Simulation summary

Ca₃NbO₅ in C2/m, #12 | r2SCAN | net magnetic moment μ: 0.00 μB per atom
TiPd₅P in P4/mmm, #123 | r2SCAN | net magnetic moment μ: 0.00 μB per atom
Gd₂CdSe₄ in Fd3̄m, #227 | r²SCAN+rVV10 | net magnetic moment μ: 0.00 μB per atom
cubic perovskite TlMnCl3 in Pm-3m | vdW-DF3-opt2 (remark: in its own antiferromagnetic order) | net magnetic moment μ: 0.00 μB per atom
Fe3As in Pm-3m | HSEsol | net magnetic moment μ: 2.19 μB per atom
LiTlFe₂Cl₈ in C2/m, #12 | r²SCAN+U+rVV10 | net magnetic moment μ: 0.00 μB per atom
BeMn₃S₄ in Cm, #8 | HSE06 | net magnetic moment μ: 0.00 μB per atom
Li₂ZnGeSe₄ in I4̄, #82 | r2SCAN | net magnetic moment μ: 0.00 μB per atom
MnP-type IrSi | HSEsol | net magnetic moment μ: 0.07 μB per atom
CsCrTe₂ in R3m, #160, at 1 GPa | MN15 | net magnetic moment μ: 0.75 μB per atom
BaYZn₃CoO₇ in Cmc2₁, #36 | r²SCAN+U | net magnetic moment μ: 0.00 μB per atom
TlIn₂NpI₆ in R3, #146 | r²SCAN+U | net magnetic moment μ: 0.40 μB per atom
TaIrPd₂ in I4/mmm, #139 | r2SCAN | net magnetic moment μ: 0.00 μB per atom
La₄Mg₃Ni in P4/mmm, #123 | r2SCAN | net magnetic moment μ: 0.00 μB per atom
Ti₁₂CuAl₃ in P4/mmm, #123 | r2SCAN | net magnetic moment μ: 0.00 μB per atom
Co₄AlSe₈ in F4̄3m, #216 | r2SCAN | net magnetic moment μ: 0.00 μB per atom
Ti₄Te₅S in C2/m, #12 | r2SCAN | net magnetic moment μ: 0.00 μB per atom
Mn2CdHgS3Se in Pm, on the lattice of Zn2CdHgS3Se | HSE06 | net magnetic moment μ: 1.25 μB per atom
LuBr₃ in R3̄c, #167 | r2SCAN | net magnetic moment μ: 0.00 μB per atom
MnGa₂TeS₃ in P1, #1 | r2SCAN | net magnetic moment μ: 0.00 μB per atom
Ag₂ZnZr₂F₁₄ in C2/m, #12 | r2SCAN | net magnetic moment μ: 0.00 μB per atom
W₂O₅I₂ in C2/m, #12 | r²SCANh | net magnetic moment μ: 0.00 μB per atom
Rb₃Ce₂HfSe₆ in C2/m, #12 | r²SCAN+rVV10 | net magnetic moment μ: 0.00 μB per atom
TlFeBr₄ in Pnna, #52 | r²SCAN+U+rVV10 | net magnetic moment μ: 0.00 μB per atom